Computed values

[r2SCAN+rVV10] C13H14N4O4 (P-1): electrons per atom (filled shells, C 2p) = 2.6, band centre from the valence band top (filled shells, C 2p) = -5.25 eV, electrons per atom (filled shells, H 1s) = 0.6, band centre from the valence band top (filled shells, H 1s) = -5.94 eV, electrons per atom (filled shells, O 2p) = 4.5, band centre from the valence band top (filled shells, O 2p) = -4.09 eV
[r2SCAN] ReBe₂(202̄1) (P6₃/mmc): surface energy = 3.23 J/m2